First-principles data

[r²SCAN+U] BaCo4Sb2O12 (I4/m): nearest neighbours (Co–O) = 1.88 Å, nearest neighbours (Sb–O) = 1.94 Å, nearest neighbours (Ba–O) = 2.71 Å
[r²SCAN] trigonal BaTiTeO6 (P312, #149): nearest neighbours (Te–O) = 1.93 Å, nearest neighbours (Ti–O) = 1.97 Å, nearest neighbours (Ba–O) = 2.71 Å
[r²SCAN] triclinic AuGe12Si16P3 (P1, #1): nearest neighbours (P–P) = 2.28 Å, nearest neighbours (Si–P) = 2.28 Å, nearest neighbours (Si–Si) = 2.32 Å, nearest neighbours (Ge–P) = 2.34 Å, nearest neighbours (Au–Si) = 2.36 Å, nearest neighbours (Ge–Si) = 2.36 Å
[r²SCAN+U] monoclinic CsMoF4 (P2_1/c, #14): nearest neighbours (Mo–F) = 2.03 Å, nearest neighbours (Cs–F) = 3.00 Å